Computed values

compound  symmetry  functional  remark  result
Sc2MgSe  R-3m, No. 166  MACE-MPA-0 (machine-learned potential)  -  volume of the unit cell (hexagonal axes, 12 atoms) 274.5 Å³
Zr3O  R-3c, No. 167  GGA-PBE  -  volume of the unit cell (hexagonal axes, 24 atoms) 433.4 Å³; volume per atom 18.06 Å³
Al3Ag2Co  P3m1, No. 156  EAM (force field)  doubtful: it relaxed to a cell whose proportions differ from the given one's by over 8%  volume of the unit cell 95.08 Å³; number of formula units Z 1
BaSiO3  Cmc21, No. 36  r²SCAN  -  volume of the unit cell (20 atoms) 322.6 Å³